First-principles data

crystal	symmetry	system	theory	remark	result
CuAu-ordered Ga2SbAs	P-4m2	-	r2SCAN + SOC	The undoped crystal's own electrons and holes change the coefficient by 10 μV/K or more up to 10¹⁹ per cm³ at 600 K and up to 10¹⁹ at 900 K, and the second set's often at heavier doping and lower temperature too. Those values, of which some even have their sign reversed, hang on the gap, and on giving electrons and holes the same relaxation time. r2SCAN usually makes a gap too narrow. HSE06 gives these bands a gap of 0.47 eV	Seebeck coefficient S_a of the undoped material at 300 K -212 μV/K; Seebeck coefficient S_a of the undoped material at 600 K -149 μV/K; Seebeck coefficient S_a of the undoped material at 900 K -116 μV/K; thermoelectric power of the undoped crystal parallel to the c axis at 300 K -234 μV/K; thermoelectric power of the undoped crystal parallel to the c axis at 600 K -152 μV/K; thermoelectric power of the undoped crystal parallel to the c axis at 900 K -110 μV/K
NiPO4	No. 14	-	HSE06	-	theoretical band gap 3.0 eV
CaTiSiO5	C2/c	Li on Ca's site	HSE06	-	charge-state transition level (-1/0) referenced to the VBM 1.20 eV; charge-state transition level (-1/0) under the CBM 3.49 eV
La2NBr2F	No. 72	fluorine vacancy defect (Vac_{F})	HSE06	-	charge-state transition level (0/+1) referenced to the VBM 2.37 eV; charge-state transition level (0/+1) under the CBM 1.39 eV; charge-state transition level (-1/0) referenced to the VBM 3.32 eV; charge-state transition level (-1/0) under the CBM 0.44 eV
SnCoLa4	No. 12	-	r2SCAN	-	total spin moment (SOC included) 0.49 μB per formula unit
Zn3CuTe4	No. 215	+2% biaxial strain parallel to (110)	HSE06	-	volume 28 Å³/atom
ZnCaSrP2	No. 36	-	r2SCAN	-	rms vibrational amplitude of strontium along a single axis at T = 298 K 0.104 Å; rms vibrational amplitude of calcium along a single axis at T = 298 K 0.093 Å; rms vibrational amplitude of zinc along a single axis at T = 298 K 0.101 Å; rms vibrational amplitude of phosphorus along a single axis at T = 298 K 0.089 Å
AlB4P3As2	R3m	at 1.5 GPa	PET-OMAD-S (machine-learned potential)	-	frequency of the lowest Γ-point optical mode (negative values denote imaginary frequencies) 81.38 cm-1
Pt5MgGe(001) slab	No. 123	half a plane of Ge termination above 2 Pt	r2SCAN	-	vertical relaxation of surface germanium (negative towards the centre of the slab) -0.31 Å
SnCo2RbCl8	No. 148	-	r2SCAN+U+rVV10	-	energy above the hull (EAH) 127 meV/atom; calculated density 3.22 g/cc; DFT+SOC formation energy -1.203 eV per atom
Al5Ti	No. 65	-	r2SCAN	-	worst-axis ρ_0λ 14.0 ×10⁻¹⁶ Ω m²
CuPtPS2	No. 36	-	HSE06	-	theoretical direct band gap 1.343 eV; directional harmonic mean hole mass ⟨1/m_h*⟩⁻¹ 0.453 m_e
PaNa2Br6	No. 136	-	r2SCAN+rVV10 shifted to the HSE06 gap	-	refractive index in the long-wavelength limit 1.72; clamped-ion dielectric permittivity ε(∞) 2.97; refractive index at a wavelength of 589 nm 1.75; static electronic birefringence 0.016; birefringence at 589 nm 0.017; Abbe no. 38
RbSnVCl6	P312	-	r2SCAN+U+rVV10	-	electron band mass 5.10 m_e
RhV3Zr2	No. 166	-	r2SCAN	-	interband contribution to ε_2 at 3 eV 18; interband contribution to ε_2 at 5 eV 14
Fr3VBr6	R-3c	-	r2SCAN+U+rVV10	-	per-atom electron population of the occupied V(3d) states 3.4; DOS-weighted average of E − E_VBM over occupied V 3d states -1.51 eV; per-atom electron population of the occupied Br(4p) states 5.6; DOS-weighted average of E − E_VBM over occupied Br 4p states -1.42 eV
C11H14N2O3Pt	No. 2	-	r2SCAN+rVV10	-	energy above the hull (EAH) 245 meV/atom; E_coh 4.76 eV per atom; calculated density 2.39 g/cc; DFT+SOC formation energy -0.182 eV per atom
cubic CuI(110) covered by tetragonal CoGa3(100)	-	-	r2SCAN+rVV10	-	shortest nearest-neighbor distance across the interface 2.44 Å; interface dipole (ID) -0.200 eV
Li3AmSb2	P-3m1	at 300 K	r2SCAN	metallic, and in good metals electrons carry most of the heat; the lattice part leaves out scattering by electrons, so may be too high	κ_L,a 4.5 W/(m·K); LTC along the b-axis 4.5 W/(m·K); lattice thermal conductivity along the c axis 4.0 W/(m·K)
YLaO2Se	No. 11	300 K	r2SCAN	-	κ-weighted median phonon group velocity for transport along the least conductive direction 1.9 km s⁻¹; κ-weighted median phonon lifetime for transport along the least conductive direction 19 ps
Al2AuCuTe4	No. 82	at 2 GPa	HSE06	-	theoretical direct band gap 1.919 eV; directional harmonic mean hole mass ⟨1/m_h*⟩⁻¹ 0.342 m_e
AlGa2Ca6	No. 71	-	r2SCAN	-	net magnetic moment μ 0.0 Bohr magnetons per atom
4H-SiC	No. 186	arsenic on the carbon site (As_{C}), Wyckoff position 2b at (1/3, 2/3, 0.44), growth conditions that minimize the defect formation energy	r2SCAN with HSE06 band edges	further charges may be stable	formation energy with the Fermi level at midgap 2.84 eV
AlInCaF6	No. 149	CB electrons	HSE06 + SOC	-	Seebeck coefficient α for a doping density of 1e+18/cm³ at 900 K -722 μV/K; Seebeck coefficient α for a doping density of 1e+19/cm³ at 900 K -524 μV/K; Seebeck coefficient α for a doping density of 1e+20/cm³ at 900 K -327 μV/K; Seebeck coefficient α for a doping density of 1e+21/cm³ at 900 K -142 μV/K